Simulation summary

At the DFT-LDA level, TaNbP2 (Pmm2) shows a unit cell volume of 61.10 Å³, a number of atoms in the cell of 4 and a volume per atom of 15.28 Å³.
At the DFT (r2SCAN) level, Ti3FePdNi3 (P4mm) (remark: doubtful) shows a unit cell volume of 106.7 Å³ and a number of formula units Z of 1.
According to r2SCAN+rVV10, LaVS4 (P2_1/m) has a unit cell volume (12 atoms) of 244.1 Å³ and a volume per atom of 20.34 Å³.
According to PET-MAD-S 1.6 (machine-learned potential), ScGaGe (Cmcm) has a unit cell volume of 218.0 Å³ and a number of formula units Z of 4.
At the DFT (r2SCAN) level, Nb2Pd (Fmmm) shows a unit cell volume of 201.3 Å³ and a number of formula units Z of 4.
At the SOGGA11 level, Fe2Pt3Ni (C2/m) shows a unit cell volume (Z = 2) of 167.4 Å³.
At the MEAM (force field) level, MnFeCoNi (Pmm2) shows a unit cell volume of 45.97 Å³ and a number of atoms in the cell of 4.
According to DFT (PBEsol), Cs2TeF4Cl2 (I4/mmm) has a unit cell volume (Z = 2) of 547.2 Å³.
According to DFT (r2SCAN), CaCu2Al2 (P4/nmm) has a unit cell volume of 178.0 Å³ and a number of formula units Z of 2.
According to BEEF-vdW, WHfTeS3 (Cm) has a unit cell volume of 283.4 Å³, a number of formula units Z of 2 and a volume per atom of 23.61 Å³.
According to DFT (r2SCAN), EuMg11Si12O36 (Pmm2) has a unit cell volume (60 atoms) of 502.2 Å³ and a volume per atom of 8.370 Å³.
At the r2SCAN+rVV10 level, C8H14MgN4O8 (P2_1/c) shows a unit cell volume of 613.2 Å³, a number of atoms in the cell of 70 and a volume per atom of 8.760 Å³.